DFT results

crystal & space group & method & conventional cell volume [Å³] & number of formula units Z \\
\hline
MnI2 & P-3m1 & r²SCAN & 106.5 & 1 \\